Calculations on Ba2CeCu2Te5 (space group C2/m) with r2SCAN+rVV10 yield a second-order elastic constant C<sub>46</sub> of 4.4 GPa.

With r²SCAN, we obtain for Sr<sub>3</sub>Pd<sub>2</sub>Ag<sub>4</sub> (space group C2/m) a second-order elastic constant C<sub>46</sub> of 2.0 GPa.

With r²SCAN, we obtain for Co2Ge (space group Pnma) a second-order elastic constant C<sub>11</sub> of 282 GPa, a second-order elastic constant C<sub>12</sub> of 131 GPa, a second-order elastic constant C<sub>13</sub> of 137 GPa, a second-order elastic constant C<sub>22</sub> of 336 GPa, a second-order elastic constant C<sub>23</sub> of 168 GPa and a second-order elastic constant C<sub>33</sub> of 338 GPa.

With r²SCAN, we obtain for ZnIrTaO<sub>6</sub> (space group P4<sub>2</sub>nm) a second-order elastic constant C<sub>11</sub> of 263 GPa, a second-order elastic constant C<sub>12</sub> of 185 GPa, a second-order elastic constant C<sub>13</sub> of 164 GPa, a second-order elastic constant C<sub>33</sub> of 373 GPa, a second-order elastic constant C<sub>44</sub> of 94.4 GPa and a second-order elastic constant C<sub>66</sub> of 172 GPa.

Calculations on SrCuScTeSe<sub>2</sub> (space group Cmcm) with r2SCAN+rVV10 (remark: elastically unstable) yield a second-order elastic constant C<sub>44</sub> of -16.7 GPa, a second-order elastic constant C<sub>55</sub> of 31.1 GPa and a second-order elastic constant C<sub>66</sub> of 39.9 GPa.

Calculations on NbCo2B (space group P21/c) with r²SCAN yield a second-order elastic constant C<sub>44</sub> of 174 GPa, a second-order elastic constant C<sub>55</sub> of 164 GPa, a second-order elastic constant C<sub>66</sub> of 129 GPa, a second-order elastic constant C<sub>15</sub> of 3.3 GPa, a second-order elastic constant C<sub>25</sub> of -25.0 GPa and a second-order elastic constant C<sub>35</sub> of 14.6 GPa.

Calculations on Cu<sub>2</sub>MgO<sub>4</sub> (space group I4<sub>1</sub>/a) with r²SCAN yield a second-order elastic constant C<sub>16</sub> of 20.0 GPa.

Calculations on ZnMn4S8 (space group F-43m) with r²SCAN yield a second-order elastic constant C<sub>11</sub> of 86.3 GPa, a second-order elastic constant C<sub>12</sub> of 52.3 GPa and a second-order elastic constant C<sub>44</sub> of 39.8 GPa.

With r²SCAN, we obtain for Ca(PF<sub>6</sub>)F (space group P-1) a second-order elastic constant C<sub>44</sub> of 31.0 GPa, a second-order elastic constant C<sub>55</sub> of 13.1 GPa, a second-order elastic constant C<sub>66</sub> of 17.8 GPa, a second-order elastic constant C<sub>14</sub> of -1.5 GPa, a second-order elastic constant C<sub>15</sub> of 1.1 GPa and a second-order elastic constant C<sub>16</sub> of -7.2 GPa.

Calculations on Ba<sub>5</sub>(O<sub>2</sub>)(PO<sub>4</sub>)<sub>3</sub> (space group P6<sub>3</sub>/m) with r²SCAN yield a second-order elastic constant C<sub>11</sub> of 102 GPa, a second-order elastic constant C<sub>12</sub> of 51.6 GPa, a second-order elastic constant C<sub>13</sub> of 49.8 GPa, a second-order elastic constant C<sub>33</sub> of 131 GPa and a second-order elastic constant C<sub>44</sub> of 26.5 GPa.

With r²SCAN, we obtain for MnRhTiS<sub>4</sub> (space group Cm) a second-order elastic constant C<sub>46</sub> of -3.3 GPa.

Calculations on MgIr2Al2 (space group P4/mbm) with r²SCAN (remark: elastically unstable) yield a second-order elastic constant C<sub>11</sub> of 196 GPa, a second-order elastic constant C<sub>12</sub> of 226 GPa, a second-order elastic constant C<sub>13</sub> of 84.9 GPa, a second-order elastic constant C<sub>33</sub> of 434 GPa, a second-order elastic constant C<sub>44</sub> of 87.9 GPa and a second-order elastic constant C<sub>66</sub> of 51.7 GPa.

With r²SCAN, we obtain for Zn<sub>2</sub>ScSbO<sub>6</sub> (space group R3) a second-order elastic constant C<sub>15</sub> of -8.1 GPa.

With r2SCAN+rVV10, we obtain for CsRu(NH<sub>3</sub>)<sub>6</sub>(ClO<sub>4</sub>)<sub>2</sub>Cl<sub>2</sub> (space group R-3) a second-order elastic constant C<sub>11</sub> of 25.9 GPa, a second-order elastic constant C<sub>12</sub> of 17.9 GPa, a second-order elastic constant C<sub>13</sub> of 17.3 GPa, a second-order elastic constant C<sub>33</sub> of 47.6 GPa, a second-order elastic constant C<sub>44</sub> of 11.6 GPa and a second-order elastic constant C<sub>14</sub> of 1.3 GPa.

With r2SCAN+rVV10, we obtain for C12H10Cu2N4O8 (space group P21/c) a second-order elastic constant C<sub>44</sub> of 9.4 GPa, a second-order elastic constant C<sub>55</sub> of 7.1 GPa, a second-order elastic constant C<sub>66</sub> of 11.9 GPa, a second-order elastic constant C<sub>15</sub> of -2.5 GPa, a second-order elastic constant C<sub>25</sub> of -5.0 GPa and a second-order elastic constant C<sub>35</sub> of -1.2 GPa.

With r²SCAN, we obtain for LiBi3O4Br2 (space group Amm2) a second-order elastic constant C<sub>44</sub> of 15.3 GPa, a second-order elastic constant C<sub>55</sub> of 13.2 GPa and a second-order elastic constant C<sub>66</sub> of 22.7 GPa.

Calculations on monoclinic Ag<sub>2</sub>CO<sub>3</sub> with r²SCAN yield a second-order elastic constant C<sub>11</sub> of 61.6 GPa, a second-order elastic constant C<sub>12</sub> of 44.1 GPa, a second-order elastic constant C<sub>13</sub> of 56.4 GPa, a second-order elastic constant C<sub>22</sub> of 165 GPa, a second-order elastic constant C<sub>23</sub> of 96.6 GPa and a second-order elastic constant C<sub>33</sub> of 129 GPa.

With r²SCAN, we obtain for Zr<sub>2</sub>ZnC (space group Cmcm) a second-order elastic constant C<sub>44</sub> of 73.8 GPa, a second-order elastic constant C<sub>55</sub> of 99.6 GPa and a second-order elastic constant C<sub>66</sub> of 16.7 GPa.

With r²SCAN, we obtain for Nb2CoSi2 (space group C2/m) a second-order elastic constant C<sub>11</sub> of 356 GPa, a second-order elastic constant C<sub>12</sub> of 165 GPa, a second-order elastic constant C<sub>13</sub> of 114 GPa, a second-order elastic constant C<sub>22</sub> of 314 GPa, a second-order elastic constant C<sub>23</sub> of 136 GPa and a second-order elastic constant C<sub>33</sub> of 394 GPa.

Calculations on C<sub>7</sub>H<sub>6</sub>Cl<sub>4</sub>N<sub>2</sub>O<sub>2</sub> (space group Cc) with r2SCAN+rVV10 yield a second-order elastic constant C<sub>46</sub> of -0.4 GPa.

Calculations on MnTi3V2(PO4)6 (space group R3) with r2SCAN+U and HSE06 yield a second-order elastic constant C<sub>15</sub> of -1.8 GPa.

Calculations on CuAu-I In<sub>0.5</sub>Al<sub>0.5</sub>As with r2SCAN+rVV10 and r2SCAN yield a second-order elastic constant C<sub>11</sub> of 124 GPa, a second-order elastic constant C<sub>12</sub> of 29.8 GPa, a second-order elastic constant C<sub>13</sub> of 52.9 GPa, a second-order elastic constant C<sub>33</sub> of 98.4 GPa, a second-order elastic constant C<sub>44</sub> of 46.2 GPa and a second-order elastic constant C<sub>66</sub> of 23.9 GPa.

With r²SCAN, we obtain for Sm2Cu(SO4)2(TeO3)2 (space group P-1) a second-order elastic constant C<sub>24</sub> of -1.3 GPa, a second-order elastic constant C<sub>25</sub> of -6.7 GPa, a second-order elastic constant C<sub>26</sub> of -0.4 GPa, a second-order elastic constant C<sub>34</sub> of 0.7 GPa, a second-order elastic constant C<sub>35</sub> of -5.0 GPa and a second-order elastic constant C<sub>36</sub> of 13.2 GPa.

With r²SCAN, we obtain for HfTaMoIr (space group F-43m) a second-order elastic constant C<sub>11</sub> of 449 GPa, a second-order elastic constant C<sub>12</sub> of 133 GPa and a second-order elastic constant C<sub>44</sub> of 95.9 GPa.

Calculations on Sr3ZrV2O9 (space group C2) with r2SCAN+U yield a second-order elastic constant C<sub>44</sub> of 97.9 GPa, a second-order elastic constant C<sub>55</sub> of 102 GPa, a second-order elastic constant C<sub>66</sub> of 96.8 GPa, a second-order elastic constant C<sub>15</sub> of -4.2 GPa, a second-order elastic constant C<sub>25</sub> of 10.9 GPa and a second-order elastic constant C<sub>35</sub> of 3.4 GPa.

With r2SCAN+rVV10, we obtain for ordered ZnSnSb<sub>1.5</sub>P<sub>0.5</sub> (space group C2) a second-order elastic constant C<sub>44</sub> of 39.7 GPa, a second-order elastic constant C<sub>55</sub> of 27.5 GPa, a second-order elastic constant C<sub>66</sub> of 39.3 GPa, a second-order elastic constant C<sub>15</sub> of -8.8 GPa, a second-order elastic constant C<sub>25</sub> of 0.1 GPa and a second-order elastic constant C<sub>35</sub> of 9.2 GPa.

Calculations on GaTeS<sub>3</sub> (space group P2<sub>1</sub>/c) with r2SCAN+rVV10 yield a second-order elastic constant C<sub>11</sub> of 34.6 GPa, a second-order elastic constant C<sub>12</sub> of 10.3 GPa, a second-order elastic constant C<sub>13</sub> of 17.2 GPa, a second-order elastic constant C<sub>22</sub> of 47.0 GPa, a second-order elastic constant C<sub>23</sub> of 5.1 GPa and a second-order elastic constant C<sub>33</sub> of 55.4 GPa.

With r2SCAN+U, we obtain for Li2VO(P2O7) (space group P21/c) a second-order elastic constant C<sub>11</sub> of 131 GPa, a second-order elastic constant C<sub>12</sub> of -4.9 GPa, a second-order elastic constant C<sub>13</sub> of -6.6 GPa, a second-order elastic constant C<sub>22</sub> of 41.8 GPa, a second-order elastic constant C<sub>23</sub> of 16.3 GPa and a second-order elastic constant C<sub>33</sub> of 150 GPa.

Calculations on Ti2AuZn (space group P4/mmm) with r²SCAN yield a second-order elastic constant C<sub>11</sub> of 171 GPa, a second-order elastic constant C<sub>12</sub> of 109 GPa, a second-order elastic constant C<sub>13</sub> of 114 GPa, a second-order elastic constant C<sub>33</sub> of 196 GPa, a second-order elastic constant C<sub>44</sub> of 95.2 GPa and a second-order elastic constant C<sub>66</sub> of 71.5 GPa.

Calculations on Ba<sub>3</sub>MgGeN<sub>4</sub> (space group Pnna) with r²SCAN yield a second-order elastic constant C<sub>11</sub> of 132 GPa, a second-order elastic constant C<sub>12</sub> of 41.5 GPa, a second-order elastic constant C<sub>13</sub> of 59.0 GPa, a second-order elastic constant C<sub>22</sub> of 160 GPa, a second-order elastic constant C<sub>23</sub> of 19.2 GPa and a second-order elastic constant C<sub>33</sub> of 113 GPa.

Calculations on VIr<sub>5</sub> (space group Cmmm) with r²SCAN yield a second-order elastic constant C<sub>44</sub> of 262 GPa, a second-order elastic constant C<sub>55</sub> of 279 GPa and a second-order elastic constant C<sub>66</sub> of 265 GPa.

With r²SCAN, we obtain for Sr<sub>2</sub>RhPd<sub>3</sub>In<sub>4</sub> (space group P-4m2) a second-order elastic constant C<sub>11</sub> of 93.7 GPa, a second-order elastic constant C<sub>12</sub> of 57.0 GPa, a second-order elastic constant C<sub>13</sub> of 75.8 GPa, a second-order elastic constant C<sub>33</sub> of 95.5 GPa, a second-order elastic constant C<sub>44</sub> of 15.7 GPa and a second-order elastic constant C<sub>66</sub> of 13.8 GPa.